Calculated properties

tetragonal copper magnesium gallium sulfide (CuMg2GaS4) in I-42m, #121, Zn on the Ga site by r2SCAN with HSE06 band edges (remark: further charges may be stable) → zero phonon line (electron capture at charge 0) 2.25 eV, relaxation energy (electron capture at charge 0) 0.15 eV, emission peak if radiative (electron capture at charge 0) 2.10 eV, emission width at 300 K (electron capture at charge 0) 0.21 eV
monoclinic HfO2 in P21/c, interstitial Pd by r2SCAN with HSE06 band edges → zero phonon line (hole capture at charge +1) 2.93 eV, relaxation energy (hole capture at charge +1) 1.31 eV, mean phonon energy (hole capture at charge +1) 54 meV, lower bound on the Huang Rhys factor (hole capture at charge +1) 24.3, classical barrier to nonradiative capture (hole capture at charge +1) 0.50 eV, emission peak if radiative (hole capture at charge +1) 1.63 eV
monoclinic copper niobium oxide (CuNbO3) in C2/m, #12, O self-interstitial by r2SCAN with HSE06 band edges → zero phonon line (electron capture at charge -1) 1.20 eV, relaxation energy (electron capture at charge -1) 0.49 eV, mean phonon energy (electron capture at charge -1) 55 meV, lower bound on the Huang Rhys factor (electron capture at charge -1) 8.9, emission peak if radiative (electron capture at charge -1) 0.71 eV
orthorhombic lithium niobium chloride (LiNb6Cl19) in Pmma, #51, Se on the Cl site, site 4j at 0.15 0.5 0.93 by r2SCAN+rVV10 with HSE06 band edges → zero phonon line (hole capture at charge -1) 1.13 eV, relaxation energy (hole capture at charge -1) 0.26 eV, mean phonon energy (hole capture at charge -1) 35 meV, lower bound on the Huang Rhys factor (hole capture at charge -1) 7.5, classical barrier to nonradiative capture (hole capture at charge -1) 0.73 eV, emission peak if radiative (hole capture at charge -1) 0.87 eV
WO3 in P21/c, interstitial Ru by r2SCAN with HSE06 band edges (remark: further charges may be stable) → zero phonon line (hole capture at charge +3) 1.98 eV, relaxation energy (hole capture at charge +3) 0.82 eV, mean phonon energy (hole capture at charge +3) 70 meV, lower bound on the Huang Rhys factor (hole capture at charge +3) 11.8, classical barrier to nonradiative capture (hole capture at charge +3) 0.41 eV, emission peak if radiative (hole capture at charge +3) 1.16 eV
alpha-ZnP2O6 in C2/c, #15, Zn self-interstitial by r2SCAN with HSE06 band edges (remark: further charges may be stable) → zero phonon line (hole capture at charge +1) 5.06 eV, relaxation energy (hole capture at charge +1) 1.68 eV, mean phonon energy (hole capture at charge +1) 63 meV, lower bound on the Huang Rhys factor (hole capture at charge +1) 26.8, classical barrier to nonradiative capture (hole capture at charge +1) 1.70 eV, emission peak if radiative (hole capture at charge +1) 3.38 eV
monoclinic Mg2Si2As3P in C2, #5, O on the P site by r2SCAN with HSE06 band edges → zero phonon line (hole capture at charge 0) 0.94 eV, relaxation energy (hole capture at charge 0) 0.40 eV, mean phonon energy (hole capture at charge 0) 26 meV, lower bound on the Huang Rhys factor (hole capture at charge 0) 15.2, classical barrier to nonradiative capture (hole capture at charge 0) 0.18 eV, emission peak if radiative (hole capture at charge 0) 0.54 eV